{"formula": "Tl2PuBr6", "sg": "No. 162", "xc": "r2SCAN+rVV10", "remark": "the magnetic order is undecided", "magnetic moment [μB per formula unit]": 0.00}
{"formula": "KIn2TiCl6", "sg": "No. 146", "xc": "r2SCAN", "remark": "another spin order may be lower", "magnetic moment [μB/formula unit]": 1.0}